{"compound": "rhombohedral AlF3", "system": "O_F", "method": "HSE06", "(0/+) CTL above the VBM [eV]": 1.82, "(0/+) CTL below the CBM [eV]": 8.70, "(-/0) CTL above the VBM [eV]": 5.19, "(-/0) CTL below the CBM [eV]": 5.33}
{"compound": "CsZn4B3O9", "space_group": "P2/c", "system": "absolute temperature 300 K", "method": "r²SCAN", "κph [W/(m K)]": 1.8, "lattice thermal conductivity without isotope scattering [W/(m K)]": 1.8, "phonon thermal conductivity κph in grains of size 100 nm [W/(m K)]": 1.4, "lattice thermal diffusivity [mm²/s]": 0.82, "ρc_v [MJ/(m³ K)]": 2.14, "heat-capacity-weighted anharmonic linewidth (% of frequency)": 3.1}
{"compound": "FeP2O7", "space_group": "P2_1", "method": "r²SCAN+U", "G [GPa]": 30.3, "elastic modulus [GPa]": 77.6, "Poisson's ratio σ": 0.28, "crystallographic density Dx [g cm⁻³]": 2.81, "incompressibility K [GPa]": 55.9, "universal elastic anisotropy (AU)": 1.4}
{"compound": "Tc2RbCs3O8", "space_group": "C2/m", "method": "HSE06", "computed energy band gap [eV]": 1.6}
{"compound": "InNHF", "space_group": "P-3m1", "method": "HSE06+D3", "net magnetic moment μ [μ_B/atom]": 0.0}
{"compound": "C17H14ClFN2O", "space_group": "P-1", "method": "r²SCAN+rVV10", "effective mass of holes at 11° to the ab-plane normal [m₀]": 5.8}
{"compound": "Ba2CaRh", "space_group": "Immm", "method": "r²SCAN+rVV10", "C44 [GPa]": 7.8, "C55 [GPa]": 8.3, "C66 [GPa]": 13.2}
{"compound": "MgAgAsO4", "space_group": "I-4", "method": "r²SCAN", "G [GPa]": 15.3, "elastic modulus [GPa]": 42.6, "Poisson's ratio σ": 0.39, "crystallographic density Dx [g cm⁻³]": 4.16, "incompressibility K [GPa]": 65.0, "universal elastic anisotropy (AU)": 0.50}
{"compound": "C10H10Br2Cl4CoN2", "space_group": "P-1", "method": "r²SCAN+rVV10", "minimum N–H interatomic distance [Å]": 1.03, "minimum H–C interatomic distance [Å]": 1.08, "shortest C–C bond length [Å]": 1.38, "minimum C–Br interatomic distance [Å]": 1.88, "minimum H–Cl interatomic distance [Å]": 2.07, "minimum Co–Cl interatomic distance [Å]": 2.25}
{"compound": "NaAs2S3", "space_group": "Cm", "method": "r²SCAN+rVV10", "cell volume per atom [Å3/atom]": 26}
{"compound": "CrTa2Te6", "space_group": "C2/m", "method": "r²SCAN+rVV10", "number of electrons in occupied 5p states per Te atom": 4.2, "occupied Te 5p band center relative to the Fermi level [eV]": -3.04}
{"compound": "SnPF7", "space_group": "P1", "system": "Va_F, Wyckoff 1a (0.54, 0.92, 0.87), at the chemical potential limit that most favors the defect", "method": "r²SCAN+rVV10 with HSE06 band edges", "remark": "further charges may be stable", "defect formation energy at the valence band maximum (q = +1) [eV]": -2.38, "defect formation energy at the valence band maximum (q = 0) [eV]": 1.79, "defect formation energy at the valence band maximum (q = -1) [eV]": 5.72}
{"compound": "CuTiSi", "space_group": "Pnma", "method": "r²SCAN", "reflectivity (450 nm) [%]": 45, "reflectivity (550 nm) [%]": 48, "reflectivity (633 nm) [%]": 50, "reflectivity (650 nm) [%]": 51}
{"compound": "Cu2Si2S5", "space_group": "Cmc2_1", "method": "HSE06", "computed energy band gap [eV]": 2.7}
{"compound": "RhGeTe", "space_group": "Pbca", "system": "(100) face, thickness t = 9.5 Å", "method": "PBEsol", "surface ionisation energy [eV]": 4.8}
{"compound": "BiSb3Te6", "space_group": "R-3m", "system": "Bi_Sb, at the allowed chemical potentials that minimize its formation energy", "method": "r²SCAN+rVV10 with HSE06 band edges", "defect formation energy with EF halfway between the VBM and CBM [eV]": 0.00}
{"compound": "non-crystalline zinc-tin-oxygen (20 at.% Zn, 20 at.% Sn and 60 at.% O)", "system": "La_Sn", "method": "HSE06", "remark": "this method missed its lab check; a learned potential made the glass; often inside a band", "standard deviation of the vertical 0 → -1 trap level above the valence band edge, taken over sites [eV]": 0.36}
{"compound": "KAgIn2S4", "space_group": "Pma2", "method": "r²SCAN+rVV10", "net magnetic moment μ [μ_B/atom]": 0.0}
{"compound": "Pd4LaSr3", "space_group": "P4/mmm", "method": "r²SCAN", "reflectivity (450 nm) [%]": 45, "reflectivity (550 nm) [%]": 54, "reflectivity (633 nm) [%]": 58, "reflectivity (650 nm) [%]": 58}
{"compound": "Re2Ra3O9", "space_group": "R-3m", "method": "r²SCAN", "density of states at the Fermi level with spin-orbit coupling [per eV per atom]": 0.27}
{"compound": "Sr2Cu2Ga3", "space_group": "C2/m", "method": "r²SCAN", "Sr 4d contribution to N(EF) in states per eV per Sr atom": 0.43, "Cu 3d contribution to N(EF) in states per eV per Cu atom": 0.081, "Ga 4s contribution to N(EF) in states per eV per Ga atom": 0.035, "Ga 4p contribution to N(EF) in states per eV per Ga atom": 0.37}
{"compound": "CdGeIn4O8", "space_group": "R3m", "method": "rMS-RPBEl", "orientationally averaged effective hole mass (harmonic average) [m₀]": 1.594}
{"compound": "Ti3S4Te2", "space_group": "P3m1", "method": "v2-sregTM", "near-Fermi-level density of states (DOS, window half-width ≈ 0.2 eV) [states/eV per atom]": 0.380}
{"compound": "TaNi2", "space_group": "Fd-3m", "method": "PBEsol", "compression modulus [GPa]": 249}